Computed values

Ti2TaIr (#131); PET-MAD-S 1.6 (machine-learned potential); lowest optical-branch frequency at the BZ center (negative for an imaginary mode) 104.0 cm⁻¹
CsNaS (P-6m2); PET-OMAD-S (machine-learned potential); lowest optical-branch frequency at the BZ center (negative for an imaginary mode) 71.55 cm⁻¹; lattice thermal conductivity at 300 K, averaged over x, y and z 1.195 W m-1 K-1; in-plane (⊥ c) lattice thermal conductivity at 300 K 1.360 W m-1 K-1; κL along the c axis at 300 K 0.865 W m-1 K-1; average κL at 300 K (isotopically pure) 1.197 W m-1 K-1
Zr2Ru (#164), at the lattice parameters of Ta2Ru; DFT (r2SCAN); lowest optical-branch frequency at the BZ center (negative for an imaginary mode) 119.5 cm⁻¹
ordered Mg0.5Hg0.5O (#166); DFT-LDA; lowest optical-branch frequency at the BZ center (negative for an imaginary mode) 120.2 cm⁻¹
In2ScAlAs4 (#160); DFT (r2SCAN); lowest optical-branch frequency at the BZ center (negative for an imaginary mode) 32.79 cm⁻¹
CuO (P42/mmc); optB88-vdW; lowest optical-branch frequency at the BZ center (negative for an imaginary mode) 175.8 cm⁻¹
ordered Hg0.4Zn0.6S0.4Te0.6 (#44); PET-MAD-S 1.6 (machine-learned potential); lowest optical-branch frequency at the BZ center (negative for an imaginary mode) 11.20 cm⁻¹
ordered FrNaTe0.75Se0.25 (#107), uniaxial strain ∥ [110]: +1%; hybrid DFT (HSE06); lowest optical-branch frequency at the BZ center (negative for an imaginary mode) 27.05 cm⁻¹